DFT results

At the r²SCAN level, monoclinic Cu₂MgSiSe₂S₂ [C2] shows a cell volume V (16 atoms) of 322.1 Å³.
According to r²SCAN, kappa-Zr₉Mo₄Co has a cell volume V of 562.5 Å³ and a number of formula units Z of 2.
At the SevenNet-0 (machine-learned potential) level, AlB2-type TiB₂ shows a cell volume V (Z = 1) of 25.77 Å³.
According to SOGGA, tetragonal CaAuAg₃ [I4mm] has a cell volume V of 205.1 Å³, a number of formula units Z of 2 and a volume per atom of 20.51 Å³.
At the GGA-PBEsol level, rutile HfO2 [P42/mnm] shows a cell volume V (6 atoms) of 74.88 Å³.
At the r²SCAN level, C6H28N6S6Si2 [P-1] shows a cell volume V of 999.7 Å³, a number of atoms in the cell of 96 and a volume per atom of 10.41 Å³.
According to r²SCAN, hexagonal ScNiSi [P6̄2m] has a cell volume V (9 atoms) of 130.1 Å³.
At the PET-MAD-S 1.6+D3(BJ) (machine-learned potential) level, orthorhombic GeSe₂ [Fdd2] shows a cell volume V (24 atoms) of 646.2 Å³.
According to r2SCAN+D3(BJ), tetragonal Li₂RaSiS₄ [I4̄2m] has a cell volume V of 360.0 Å³ and a number of formula units Z of 2.
According to GGA-PBEsol, rhombohedral Sc₈Ge₄TeSe₃ [R3̄m] has a cell volume V (hexagonal axes) of 992.8 Å³, a number of formula units Z of 3 and a volume per atom of 20.68 Å³.
According to HSE, MgHfAs [Fmmm] has a cell volume V of 483.9 Å³ and a number of atoms in the cell of 24.
According to GGA-PBEsol, BaPbSn2O6 [P4/mmm] has a cell volume V of 137.9 Å³, a number of formula units Z of 1 and a volume per atom of 13.79 Å³.
According to PET-MAD-S 1.6+D3(BJ) (machine-learned potential), hexagonal YHBrI [P6₃mc] has a cell volume V (Z = 2) of 193.2 Å³.
At the MACE-MPA-0 (machine-learned potential) level, orthorhombic Ga₄B₂P₄SbAs [C222] shows a cell volume V (24 atoms) of 451.0 Å³.
At the r2SCAN+rVV10 level, tetragonal Ca₈As₅I [I4̄] shows a cell volume V of 729.1 Å³ and a number of formula units Z of 2.
According to GGA-PBEsol, rhombohedral Zr₄N₃ [R3̄m] has a cell volume V (hexagonal axes) of 284.2 Å³, a number of atoms in the cell of 21 and a volume per atom of 13.53 Å³.
According to PET-OMat-S (machine-learned potential), orthorhombic MoNiCuAl [Pmmm] has a cell volume V of 52.83 Å³ and a number of atoms in the cell of 4.
At the r²SCAN level, chalcopyrite-type AgFeS₂ shows a cell volume V (16 atoms) of 332.3 Å³.
At the HSE level, orthorhombic CdHgTe₂ [Pmn2₁] shows a cell volume V of 297.5 Å³ and a number of formula units Z of 2.
According to HISS, orthorhombic MoRh₂Cu [Pmmm] has a cell volume V (4 atoms) of 53.59 Å³ and a volume per atom of 13.40 Å³.
According to GGA-PBE, Zr2CSn MAX phase [P63/mmc] has a cell volume V (Z = 2) of 145.4 Å³.
At the GGA-PBEsol level, Cs2LiAgCl4 [P4mm] shows a cell volume V of 231.1 Å³ and a number of atoms in the cell of 8.
At the MACE-MPA-0 (machine-learned potential) level, orthorhombic BaSrLa₂V₂O₈ [Amm2] shows a cell volume V of 402.0 Å³ and a number of formula units Z of 2.
At the r2SCANh level, monoclinic La₂NiRuO₆ [P2₁/c] shows a cell volume V (20 atoms) of 244.2 Å³.
At the HSE level, monoclinic SnPO₄ [C2/c] shows a cell volume V (Z = 8) of 692.2 Å³ and a volume per atom of 14.42 Å³.
According to OFR2, trigonal Mo₂C [P3̄m1] has a cell volume V of 37.22 Å³ and a number of formula units Z of 1.
According to r2SCAN+rVV10, Ti2Se5 [P21/m] has a cell volume V (Z = 2) of 309.4 Å³.
According to GGA-PBEsol, monoclinic LaY₅Sb₃As₃ [Cm] has a cell volume V of 646.7 Å³ and a number of formula units Z of 2.
According to HISS, rhombohedral SrGeF [R3̄m] has a cell volume V (hexagonal axes, 18 atoms) of 373.2 Å³ and a volume per atom of 20.73 Å³.
According to GGA-PBEsol, monoclinic TaTiHf₂Nb₂Si₄ [P2/m] has a cell volume V (10 atoms) of 160.4 Å³.
At the r²SCAN level, Ca3BN3 [P4/mmm] shows a cell volume V of 102.0 Å³ and a number of formula units Z of 1.
According to vdW-DF3-opt2, Hg3Se2Br2 [C2/m] has a cell volume V (Z = 8) of 1630 Å³ and a volume per atom of 29.10 Å³.